DFT results

Within r2SCAN, monoclinic SrSnO3 in No. 15 is found to have an average volume of strontium atoms by Bader partitioning of 17.7 Å^3, an average volume of tin atoms by Bader partitioning of 10.7 Å^3 and an average volume of oxygen atoms by Bader partitioning of 15.9 Å^3.
Within r2SCAN, triclinic Ag6AuF12 in No. 2 is found to have an average volume of silver atoms by Bader partitioning of 18.0 Å^3, an average volume of gold atoms by Bader partitioning of 16.8 Å^3 and an average volume of fluorine atoms by Bader partitioning of 13.7 Å^3.
monoclinic K3Ca2NpSe6 in No. 12 was studied in r2SCAN+rVV10, where its average volume of potassium atoms by Bader partitioning equals 21.5 Å^3, its average volume of calcium atoms by Bader partitioning equals 14.0 Å^3, its average volume of neptunium atoms by Bader partitioning equals 19.6 Å^3 and its average volume of selenium atoms by Bader partitioning equals 39.4 Å^3.
Within r2SCAN+rVV10, C22H13IO2 in P-1 is found to have an average volume of carbon atoms by Bader partitioning of 10.5 Å^3, an average volume of hydrogen atoms by Bader partitioning of 6.7 Å^3, an average volume of oxygen atoms by Bader partitioning of 16.6 Å^3 and an average volume of iodine atoms by Bader partitioning of 46.1 Å^3.